Calculated properties

## Sc5Ti in Cmmm
DFT-r2SCAN results
interband contribution to ε2 at 3 eV: 12
interband contribution to ε2 at 5 eV: 3.9

## ZnRh in C2/m
DFT-r2SCAN results
interband contribution to ε2 at 3 eV: 11
interband contribution to ε2 at 5 eV: 7.1

## GaZnPt in Cm
DFT-r2SCAN results
interband contribution to ε2 at 3 eV: 6.3
interband contribution to ε2 at 5 eV: 5.3

## AlPdMg5 in P4/mmm
DFT-r2SCAN results
interband contribution to ε2 at 3 eV: 6.7
interband contribution to ε2 at 5 eV: 2.0

## Ga2Mg6Ca in P4/mmm
DFT-r2SCAN results
interband contribution to ε2 at 3 eV: 6.7
interband contribution to ε2 at 5 eV: 2.2

## InAuCuSc in F-43m
DFT-r2SCAN results
interband contribution to ε2 at 3 eV: 11
interband contribution to ε2 at 5 eV: 9.3

## YZr2In in P4/mmm
DFT-r2SCAN results
interband contribution to ε2 at 3 eV: 9.6
interband contribution to ε2 at 5 eV: 7.7

## Ni2GeP in Pnma
DFT-r2SCAN results
interband contribution to ε2 at 0.5 eV: 70
interband contribution to ε2 at 0.75 eV: 38
interband contribution to ε2 at 1 eV: 28
interband contribution to ε2 at 1.25 eV: 31
interband contribution to ε2 at 1.5 eV: 34
interband contribution to ε2 at 2 eV: 18